TaSbO5 in I4mm by PET-MAD-S 1.6+D3(BJ) (machine-learned potential) => cell volume V (14 atoms) 254.9 Å³, volume per atom 18.20 Å³
ordered Hg0.5Zn0.5S0.5Se0.5 in P6_3mc by DFT (r2SCAN) => cell volume V (8 atoms) 194.7 Å³